Computed values

* orthorhombic WO<sub>3</sub> (Cmcm), free carriers (electrons): HSE06 + spin-orbit coupling max. power factor/τ (T = 300 K) 17 ×10¹⁰ W/(m K² s), max. power factor/τ (T = 600 K) 44 ×10¹⁰ W/(m K² s), max. power factor/τ (T = 900 K) 70 ×10¹⁰ W/(m K² s)
* Ag2SeF6 (C2/m), electrons: r2SCAN + spin-orbit coupling maximum PF/τ at 300 K with a Seebeck coefficient of at least 100 μV/K in magnitude 15 ×10¹⁰ W/(m K² s)
* La3BiO6 (R-3), electrons: HSE06 + spin-orbit coupling (remark: The electrons are so heavy that they may hop rather than move in bands, which the calculation assumes) max. power factor/τ (T = 300 K) 2.7 ×10¹⁰ W/(m K² s), max. power factor/τ (T = 600 K) 1.6 ×10¹⁰ W/(m K² s), max. power factor/τ (T = 900 K) 1.2 ×10¹⁰ W/(m K² s)
* monoclinic In<sub>2</sub>P<sub>2</sub>O<sub>7</sub> (P2<sub>1</sub>/c), free carriers (electrons): r2SCAN + spin-orbit coupling max. power factor/τ (T = 300 K) 6.9 ×10¹⁰ W/(m K² s), max. power factor/τ (T = 600 K) 15 ×10¹⁰ W/(m K² s), max. power factor/τ (T = 900 K) 18 ×10¹⁰ W/(m K² s)
* orthorhombic Ga<sub>2</sub>Te<sub>5</sub> (Cmc2<sub>1</sub>), p-type transport: r2SCAN + spin-orbit coupling (remark: The undoped crystal's own electrons and holes change the coefficient by 10 μV/K or more up to 10¹⁹ per cm³ at 900 K, and the second set's often at heavier doping and lower temperature too. Those values hang on the gap, and on giving electrons and holes the same relaxation time. r2SCAN usually makes a gap too narrow) max. power factor/τ (T = 300 K) 22 ×10¹⁰ W/(m K² s), max. power factor/τ (T = 600 K) 36 ×10¹⁰ W/(m K² s), max. power factor/τ (T = 900 K) 44 ×10¹⁰ W/(m K² s)
* CsAs3O8 (C2/c), electrons: HSE06 + spin-orbit coupling max. power factor/τ (T = 300 K) 2.9 ×10¹⁰ W/(m K² s), max. power factor/τ (T = 600 K) 7.8 ×10¹⁰ W/(m K² s), max. power factor/τ (T = 900 K) 14 ×10¹⁰ W/(m K² s)
* trigonal HfW<sub>2</sub>O<sub>8</sub> (P-3m1), free carriers (electrons): HSE06 + spin-orbit coupling max. power factor/τ (T = 300 K) 5.9 ×10¹⁰ W/(m K² s), max. power factor/τ (T = 600 K) 19 ×10¹⁰ W/(m K² s), max. power factor/τ (T = 900 K) 35 ×10¹⁰ W/(m K² s)
* monoclinic SrNb<sub>2</sub>O<sub>6</sub> (P2<sub>1</sub>/c), free carriers (electrons): HSE06 + spin-orbit coupling max. power factor/τ (T = 300 K) 11 ×10¹⁰ W/(m K² s), max. power factor/τ (T = 600 K) 28 ×10¹⁰ W/(m K² s), max. power factor/τ (T = 900 K) 43 ×10¹⁰ W/(m K² s)
* rhombohedral Cu<sub>3</sub>TaSe<sub>3</sub>S (R3m), free carriers (electrons): r2SCAN + spin-orbit coupling max. power factor/τ (T = 300 K) 16 ×10¹⁰ W/(m K² s), max. power factor/τ (T = 600 K) 31 ×10¹⁰ W/(m K² s), max. power factor/τ (T = 900 K) 36 ×10¹⁰ W/(m K² s)
* alpha-ThP<sub>2</sub>O<sub>7</sub>, free carriers (electrons): r2SCAN + spin-orbit coupling (remark: The electrons are so heavy that they may hop rather than move in bands, which the calculation assumes) max. power factor/τ (T = 300 K) 0.19 ×10¹⁰ W/(m K² s)
* cubic Sr<sub>4</sub>Bi<sub>6</sub>O<sub>19</sub> (I23), p-type transport: HSE06 + spin-orbit coupling (remark: The holes are so heavy that they may hop rather than move in bands, which the calculation assumes) max. power factor/τ (T = 300 K) 3.2 ×10¹⁰ W/(m K² s), max. power factor/τ (T = 600 K) 1.7 ×10¹⁰ W/(m K² s), max. power factor/τ (T = 900 K) 1.2 ×10¹⁰ W/(m K² s)
* tetragonal Cu<sub>2</sub>GaAlS<sub>4</sub> (I-4), p-type transport: HSE06 + spin-orbit coupling max. power factor/τ (T = 300 K) 16 ×10¹⁰ W/(m K² s), max. power factor/τ (T = 600 K) 45 ×10¹⁰ W/(m K² s), max. power factor/τ (T = 900 K) 68 ×10¹⁰ W/(m K² s)
* monoclinic Cu<sub>2</sub>HgSiSeS<sub>3</sub> (Cm), p-type transport: r2SCAN + spin-orbit coupling (remark: The undoped crystal's own electrons and holes change the coefficient by 10 μV/K or more up to 10¹⁸ per cm³ at 600 K and up to 10¹⁹ at 900 K, and the second set's often at heavier doping and lower temperature too. Those values, of which some even have their sign reversed, hang on the gap, and on giving electrons and holes the same relaxation time. r2SCAN usually makes a gap too narrow. HSE06 gives these bands a gap of 1.39 eV) max. power factor/τ (T = 300 K) 27 ×10¹⁰ W/(m K² s), max. power factor/τ (T = 600 K) 63 ×10¹⁰ W/(m K² s), max. power factor/τ (T = 900 K) 80 ×10¹⁰ W/(m K² s)
* trigonal Mg<sub>2</sub>Al<sub>2</sub>Te<sub>2</sub>S<sub>3</sub> (P-3m1), p-type transport: r2SCAN + spin-orbit coupling max. power factor/τ (T = 300 K) 3.7 ×10¹⁰ W/(m K² s), max. power factor/τ (T = 600 K) 8.7 ×10¹⁰ W/(m K² s), max. power factor/τ (T = 900 K) 13 ×10¹⁰ W/(m K² s)
* orthorhombic BiSeI (Pnma), free carriers (electrons): HSE06 + spin-orbit coupling max. power factor/τ (T = 300 K) 12 ×10¹⁰ W/(m K² s), max. power factor/τ (T = 600 K) 20 ×10¹⁰ W/(m K² s), max. power factor/τ (T = 900 K) 25 ×10¹⁰ W/(m K² s)
* wurtzite-stannite Cu<sub>2</sub>CdGeS<sub>4</sub> (Pmn2<sub>1</sub>), p-type transport: HSE06 + spin-orbit coupling maximum PF/τ at 300 K with a Seebeck coefficient of at least 100 μV/K in magnitude 8.8 ×10¹⁰ W/(m K² s)
* triclinic RbVO<sub>2</sub>(IO<sub>3</sub>)<sub>2</sub> (P-1), p-type transport: HSE06 + spin-orbit coupling (remark: The holes are so heavy that they may hop rather than move in bands, which the calculation assumes) max. power factor/τ (T = 300 K) 3.7 ×10¹⁰ W/(m K² s), max. power factor/τ (T = 600 K) 4.0 ×10¹⁰ W/(m K² s), max. power factor/τ (T = 900 K) 5.7 ×10¹⁰ W/(m K² s)
* Ca4O3F2 (C2/m), electrons: r2SCAN + spin-orbit coupling maximum PF/τ at 300 K with a Seebeck coefficient of at least 100 μV/K in magnitude 3.2 ×10¹⁰ W/(m K² s), maximum PF/τ at 600 K with a Seebeck coefficient of at least 100 μV/K in magnitude 18 ×10¹⁰ W/(m K² s)
* tetragonal Ag<sub>2</sub>BeGeSe<sub>4</sub> (I-4), free carriers (electrons): r2SCAN + spin-orbit coupling maximum PF/τ at 300 K with a Seebeck coefficient of at least 100 μV/K in magnitude 1.5 ×10¹⁰ W/(m K² s), maximum PF/τ at 600 K with a Seebeck coefficient of at least 100 μV/K in magnitude 13 ×10¹⁰ W/(m K² s)
* half-Heusler ScPdSb, p-type transport: HSE06 + spin-orbit coupling max. power factor/τ (T = 300 K) 5.4 ×10¹⁰ W/(m K² s), max. power factor/τ (T = 600 K) 18 ×10¹⁰ W/(m K² s), max. power factor/τ (T = 900 K) 36 ×10¹⁰ W/(m K² s)
* tetragonal AgZn<sub>2</sub>AlSe<sub>4</sub> (I-42m), p-type transport: r2SCAN + spin-orbit coupling max. power factor/τ (T = 300 K) 11 ×10¹⁰ W/(m K² s), max. power factor/τ (T = 600 K) 30 ×10¹⁰ W/(m K² s), max. power factor/τ (T = 900 K) 43 ×10¹⁰ W/(m K² s)
* KAg2PS4 (I-42m), electrons: HSE06 + spin-orbit coupling maximum PF/τ at 600 K with a Seebeck coefficient of at least 100 μV/K in magnitude 5.7 ×10¹⁰ W/(m K² s), maximum PF/τ at 900 K with a Seebeck coefficient of at least 100 μV/K in magnitude 11 ×10¹⁰ W/(m K² s)
* fergusonite LaNbO<sub>4</sub>, free carriers (electrons): r2SCAN + spin-orbit coupling max. power factor/τ (T = 300 K) 17 ×10¹⁰ W/(m K² s), max. power factor/τ (T = 600 K) 33 ×10¹⁰ W/(m K² s), max. power factor/τ (T = 900 K) 37 ×10¹⁰ W/(m K² s)
* YInS2 (R3m), holes: HSE06 + spin-orbit coupling max. power factor/τ (T = 300 K) 2.8 ×10¹⁰ W/(m K² s), max. power factor/τ (T = 600 K) 7.6 ×10¹⁰ W/(m K² s), max. power factor/τ (T = 900 K) 13 ×10¹⁰ W/(m K² s)